Simulation summary

SnBr2 [P42/mnm] by r2SCAN+rVV10 → unit cell volume (Z = 2) 214.7 Å³, volume per atom 35.78 Å³
SrAgSn3 [I4mm] by MACE-MPA-0 (machine-learned potential) → volume of the conventional unit cell (10 atoms) 290.6 Å³
LiNiAl2 [Fm-3m] by DFT (LDA) → volume of the conventional unit cell (Z = 4) 193.1 Å³
BeZnSe2 [Pmc21] by mBEEF → unit cell volume 159.2 Å³, number of atoms in the cell 8
Ba3HfTi2P6 [C2/m] by HSEsol+SOC → unit cell volume (Z = 2) 540.9 Å³, volume per atom 22.54 Å³
TiRu3Al2 [P-3m1] by PET-OMat-S (machine-learned potential) → unit-cell volume 83.64 Å³, number of atoms in the cell 6
ordered HfSn0.5Si0.5O4 [Cmm2] by MACE-MPA-0 (machine-learned potential) → unit cell volume (24 atoms) 272.9 Å³, volume per atom 11.37 Å³
ZnCdO2 [P-4m2] by DFT-r2SCAN → unit cell volume 55.97 Å³, number of formula units Z 1, volume per atom 13.99 Å³